Simulation summary

Task: estimate the r²SCAN result for La5Y3 (Pmmm).
Answer: (ρλ)_max (worst transport axis) 41.5 ×10⁻¹⁶ Ω m²

Task: estimate the r²SCAN result for YAuGa (P6_3/mmc).
Answer: (ρλ)_max (worst transport axis) 20.1 ×10⁻¹⁶ Ω m²

Task: estimate the r²SCAN result for NbAl2 (Cmmm).
Answer: (ρλ)_max (worst transport axis) 16.6 ×10⁻¹⁶ Ω m²

Q: What does r²SCAN give for Y3CuS (Pnma)?
A: The (ρλ)_max (worst transport axis) is 123 ×10⁻¹⁶ Ω m².